First-principles data

1. cubic CoSi(110)/cubic DyNiSb(110): r2SCAN+rVV10 (remark: this method failed a lab check: work of separation) work of interfacial separation 2.81 J/m^2